Computed values

crystal, symmetry, method, volumetric mass density [g/cm³], cohesive energy per atom [eV/atom]
Si₄P₃H₇, R3, r2SCAN meta-GGA, 1.52, 3.28